First-principles data

- Cr2OCl2 (space group Fddd): r2SCAN+U average volume of chromium atoms by Bader partitioning 12.6 Å^3, average volume of oxygen atoms by Bader partitioning 12.9 Å^3, average volume of chlorine atoms by Bader partitioning 28.1 Å^3
- AuIn5Se8 (space group P-42m): r2SCAN+rVV10 average volume of gold atoms by Bader partitioning 27.2 Å^3, average volume of indium atoms by Bader partitioning 21.0 Å^3, average volume of selenium atoms by Bader partitioning 32.4 Å^3
- CaNi2Al3 (space group P6/mmm): r2SCAN meta-GGA average volume of calcium atoms by Bader partitioning 13.0 Å^3, average volume of nickel atoms by Bader partitioning 23.3 Å^3, average volume of aluminum atoms by Bader partitioning 12.0 Å^3
- Na3CoGa3O8 (space group R-3m): r2SCAN+U average volume of sodium atoms by Bader partitioning 7.8 Å^3, average volume of cobalt atoms by Bader partitioning 6.8 Å^3, average volume of gallium atoms by Bader partitioning 7.1 Å^3, average volume of oxygen atoms by Bader partitioning 13.5 Å^3
- Hf3Ni7 (space group P-1): r2SCAN meta-GGA average volume of hafnium atoms by Bader partitioning 12.8 Å^3, average volume of nickel atoms by Bader partitioning 13.5 Å^3
- Pt5Al2Si (space group Pbam): r2SCAN meta-GGA average volume of platinum atoms by Bader partitioning 19.6 Å^3, average volume of aluminum atoms by Bader partitioning 5.1 Å^3, average volume of silicon atoms by Bader partitioning 7.8 Å^3
- Ba2MgPoO6 (space group Fm-3m): r2SCAN meta-GGA average volume of barium atoms by Bader partitioning 22.0 Å^3, average volume of magnesium atoms by Bader partitioning 4.8 Å^3, average volume of polonium atoms by Bader partitioning 11.1 Å^3, average volume of oxygen atoms by Bader partitioning 13.8 Å^3
- Mo15S19 (space group P63/m): r2SCAN meta-GGA average volume of molybdenum atoms by Bader partitioning 13.4 Å^3, average volume of sulfur atoms by Bader partitioning 25.0 Å^3
- Ca2MgRh2 (space group P4/mbm): r2SCAN meta-GGA average volume of calcium atoms by Bader partitioning 14.1 Å^3, average volume of magnesium atoms by Bader partitioning 9.7 Å^3, average volume of rhodium atoms by Bader partitioning 34.1 Å^3
- SrVF6 (space group P-1): r2SCAN+U average volume of strontium atoms by Bader partitioning 16.5 Å^3, average volume of vanadium atoms by Bader partitioning 6.4 Å^3, average volume of fluorine atoms by Bader partitioning 12.9 Å^3
- Ti3Ir (space group Fm-3m): r2SCAN meta-GGA average volume of titanium atoms by Bader partitioning 11.1 Å^3, average volume of iridium atoms by Bader partitioning 29.1 Å^3
- LuCrO4Cl (space group C2/m): r2SCAN meta-GGA average volume of lutetium atoms by Bader partitioning 11.8 Å^3, average volume of chromium atoms by Bader partitioning 7.1 Å^3, average volume of chlorine atoms by Bader partitioning 28.1 Å^3, average volume of oxygen atoms by Bader partitioning 15.0 Å^3
- Cs3TlV2O8 (space group P-3m1): r2SCAN meta-GGA average volume of cesium atoms by Bader partitioning 33.4 Å^3, average volume of thallium atoms by Bader partitioning 15.3 Å^3, average volume of vanadium atoms by Bader partitioning 7.4 Å^3, average volume of oxygen atoms by Bader partitioning 16.7 Å^3
- Au3Ga2Sn (space group Pmma): r2SCAN meta-GGA average volume of gold atoms by Bader partitioning 23.3 Å^3, average volume of gallium atoms by Bader partitioning 14.4 Å^3, average volume of tin atoms by Bader partitioning 23.9 Å^3
- Nb2PdPt6 (space group C2/m): r2SCAN meta-GGA average volume of niobium atoms by Bader partitioning 11.8 Å^3, average volume of palladium atoms by Bader partitioning 14.5 Å^3, average volume of platinum atoms by Bader partitioning 17.1 Å^3
- Hf3Ti4Bi2 (space group C2/m): r2SCAN meta-GGA average volume of hafnium atoms by Bader partitioning 21.7 Å^3, average volume of titanium atoms by Bader partitioning 15.3 Å^3, average volume of bismuth atoms by Bader partitioning 29.5 Å^3